Computed values

Q: What does r2SCAN+rVV10 give for LiPt2S3 [P63mc]?
A: The volume of the unit cell (Z = 4) is 469.9 Å³.

Q: What does r2SCAN+D4 give for C14H8S2 [P21/c, No. 14]?
A: The unit-cell volume is 521.7 Å³ and the number of atoms in the cell is 48.

Q: What does r2SCAN meta-GGA give for K2Pb2Ge2O7 [P-3]?
A: The cell volume is 229.4 Å³ and the number of formula units Z is 1.

Task: estimate the SG4 result for LuAlSi2 [P-3m1, No. 164].
Answer: unit-cell volume 146.3 Å³ and number of atoms in the cell 8

Q: What does DFT (PBEsol) give for NbV2C2 [R-3m, No. 166]?
A: The unit-cell volume (hexagonal axes, Z = 3) is 163.6 Å³.

Task: estimate the r2SCANh result for monoclinic Ba2TiO4.
Answer: volume of the conventional unit cell 495.3 Å³ and number of formula units Z 4

Task: estimate the PET-OMat-S (machine-learned potential) result for GeSb2Se4 [I-4m2, No. 119].
Answer: volume of the conventional unit cell (14 atoms) 375.2 Å³

Q: What does PET-OMat-S (machine-learned potential) give for Ni2As [P4/nmm, No. 129]?
A: The unit cell volume (Z = 2) is 76.10 Å³.

Task: estimate the r2SCAN+U result for WO2 [P63/mmc, No. 194].
Answer: unit cell volume (Z = 2) 72.06 Å³

Q: What does BLYP give for ZrFeRhGa [F-43m]?
A: The unit cell volume is 248.7 Å³ and the number of atoms in the cell is 16.

Task: estimate the DFT (PBE) result for GaBP2 [R3m, No. 160].
Answer: cell volume V (hexagonal axes) 193.2 Å³ and number of atoms in the cell 12

Q: What does HSE06+D3 give for Y2Cd2(OH)6Cl3F [P21/m]?
A: The cell volume V is 500.8 Å³ and the number of atoms in the cell is 40.